Calculated properties

r²SCAN run on Zr3V3Ir2 in Pmm2 finished: unit-cell volume = 132.7 Å³, number of formula units Z = 1
MS-B86bl run on niobium monoarsenide in I4₁md finished: unit-cell volume = 138.8 Å³, number of atoms in the cell = 8
r²SCAN run on cadmium tin diphosphide chalcopyrite finished: unit-cell volume (16 atoms) = 408.3 Å³
PBE+D3(BJ) run on SbGaSe2Te in C2/m finished: unit-cell volume (20 atoms) = 510.1 Å³, volume per atom = 25.50 Å³